Simulation summary

| Compound | Symmetry | Case | Method | Remark | Result |
|---|---|---|---|---|---|
| Ni4AuAgIn6 | P2/m | neutral Ni vacancy (site 2 of 4), 36-atom cell | GGA-PBEsol | - | density of states N(E) averaged over approximately E_F ± 0.4 eV 0.471 states/eV per atom |
| P63/mmc V2AlC(0001) on P63mc GaN(11-20) | - | - | r²SCAN+rVV10 | this method failed a lab check: work of separation | work of separation W_sep 3.36 J m⁻² |
| K2SrCu(NO2)6 | Fmmm | (001) slab, top layer 2 O, then SrCuN4O4, from the bulk band edges | HSE | - | CBM depth below vacuum 3.72 eV |
| MgSc2N | P63/mmc | - | DFT-LDA | doubtful: it includes the strain energy of another functional's geometry | formation energy per atom -1.16 eV atom⁻¹ |